DFT results

Calculations on orthorhombic Nb2Co2NiPtSi4 (C222, #21) with PBEsol yield a conventional cell volume of 264.0 Å³ and a number of atoms in the cell of 20.
Calculations on Cs2SrCl4 (I4/mmm) with r²SCAN0 yield a conventional cell volume (Z = 2) of 550.3 Å³.
Calculations on hexagonal NaBaMn2O6 (P63/mmc, #194) with r²SCAN+U yield a conventional cell volume (20 atoms) of 241.2 Å³.
Calculations on Cd2SnO4 (Pbam) with r2SCAN yield a conventional cell volume (14 atoms) of 177.7 Å³.
With r2SCAN, we obtain for tetragonal Ti3TcH4 (P4/mmm, #123) a conventional cell volume (Z = 1) of 72.88 Å³.
With r²SCAN+rVV10, we obtain for monoclinic KTlCdSe3 (Cc, #9) a conventional cell volume (96 atoms) of 2939 Å³.
Calculations on α-Ta2C (P-3m1) with MS2 yield a conventional cell volume of 40.91 Å³ and a number of formula units Z of 1.
Calculations on monoclinic KrF2 (krypton difluoride) (P21/c, #14) with r²SCAN+rVV10 yield a conventional cell volume of 104.3 Å³ and a number of formula units Z of 2.
Calculations on orthorhombic AlGaO2Cl2 (Pmm2, #25) with LDA yield a conventional cell volume of 88.30 Å³, a number of formula units Z of 1 and a volume per atom of 14.72 Å³.
Calculations on Hf2V3Mn (R-3m) with LDA yield a conventional cell volume (hexagonal axes) of 263.6 Å³ and a number of atoms in the cell of 18.
Calculations on CsCl-type InRh (Pm-3m, #221) with PET-MAD-S 1.6 (machine-learned potential) yield a conventional cell volume (2 atoms) of 33.00 Å³ and a volume per atom of 16.50 Å³.
Calculations on D022 NbPd3 (I4/mmm, #139) with PET-OMAD-S (machine-learned potential) yield a conventional cell volume (Z = 2) of 119.8 Å³.
Calculations on rhombohedral arsenic telluride with PBE yield a conventional cell volume (hexagonal axes, Z = 3) of 448.9 Å³.
With LDA, we obtain for defect chalcopyrite HgAl2Se4 (I-4) a conventional cell volume of 342.3 Å³ and a number of atoms in the cell of 14.
Calculations on triclinic BiNiO3 (bismuth nickelate) (P-1, #2) with r²SCAN+U yield a conventional cell volume of 236.4 Å³ and a number of formula units Z of 4.
Calculations on orthorhombic Ti3Pt2NiSi3 (Imm2, #44) with SevenNet-l3i5 (machine-learned potential) yield a conventional cell volume of 290.4 Å³ and a number of formula units Z of 2.